First-principles data

1. Sc2TaS5 (space group P6_3/mmc): r2SCAN+rVV10 unit cell volume (Z = 2) 332.6 Å³, volume per atom 20.79 Å³
2. GeSiO4 (space group Cmmm): DFT (PBEsol) unit cell volume 103.5 Å³, number of formula units Z 2